Calculated properties

crystal  space group  method  result
VMoO5  P4/n  r2SCAN meta-GGA  volume of the conventional unit cell 188.3 Å³; number of atoms in the cell 14
SbSe$_4$Si  P$\bar{1}$  r2SCAN+rVV10  conventional cell volume (Z = 12) 2043 Å³
MgBe3Te4  Pmn21  r2SCAN meta-GGA  cell volume (Z = 2) 403.0 Å³; volume per atom 25.19 Å³
Cs$_3$PaTe$_4$  Cmmm  r2SCAN+rVV10  unit cell volume (Z = 2) 743.4 Å³; volume per atom 46.46 Å³
N$_5$Nb$_2$TaV$_2$  P3m1  r2SCAN meta-GGA  volume of the unit cell 99.62 Å³; number of formula units Z 1
FeH$_6$Mg$_2$  Fm$\bar{3}$m  DFT-LDA  cell volume 247.9 Å³; number of formula units Z 4
Zr2Ta5  I4/mmm  MACE-MPA-0 (machine-learned potential)  conventional cell volume 274.0 Å³; number of atoms in the cell 14; volume per atom 19.57 Å³
NaAgAu2F8  I422  PET-MAD-S 1.6 (machine-learned potential)  volume of the unit cell (Z = 2) 343.6 Å³; volume per atom 14.32 Å³
fluorite-type Al$_2$Au  -  PW91  cell volume V 223.1 Å³; number of formula units Z 4; volume per atom 18.59 Å³
RuPt4NiGe4  Amm2  HSE12s  cell volume 302.0 Å³; number of atoms in the cell 20
I$_2$KTl  P$\bar{3}$m1  r2SCAN meta-GGA  unit cell volume 177.8 Å³; number of formula units Z 1; volume per atom 44.45 Å³
Ir$_4$Mo$_2$NbSi$_4$Ta  Pm  PET-OMat-S (machine-learned potential)  conventional cell volume 176.3 Å³; number of formula units Z 1; volume per atom 14.69 Å³
BaVC  P42/mmc  r2SCAN meta-GGA  unit-cell volume 143.9 Å³; number of formula units Z 2
BiNb$_5$  Cmmm  r2SCAN meta-GGA  volume of the conventional unit cell 228.2 Å³; number of formula units Z 2
Y7Ni22  Fm-3m  r2SCAN meta-GGA  unit cell volume 1668 Å³; number of atoms in the cell 116
baddeleyite (O$_2$Zr)  -  DFT (PBEsol)  cell volume (12 atoms) 139.8 Å³; volume per atom 11.65 Å³
CaCu$_2$S$_4$Sn  I$\bar{4}$2m  r2SCAN meta-GGA  volume of the unit cell 355.0 Å³; number of formula units Z 2
Be2GaAlO5  C2  r2SCAN meta-GGA  unit-cell volume 299.2 Å³; number of formula units Z 4
CGe$_4$Pb$_2$Si$_3$  Cm  DFT (PBE)  unit cell volume (Z = 2) 436.4 Å³
TaPdIn  Cmcm  MACE-MPA-0 (machine-learned potential)  volume of the unit cell (12 atoms) 213.1 Å³; volume per atom 17.76 Å³
Ni2GeSi  P21/m  DFT (PBE)  cell volume V (8 atoms) 104.0 Å³
LuAuSn  F-43m  r2SCAN+rVV10  unit cell volume (12 atoms) 283.9 Å³
Se$_2$Si  P$\bar{4}$m2  HSE06+D3  unit cell volume 70.53 Å³; number of formula units Z 1
LaO$_8$RuSr$_3$Zn  Amm2  r2SCAN meta-GGA  conventional cell volume (28 atoms) 387.5 Å³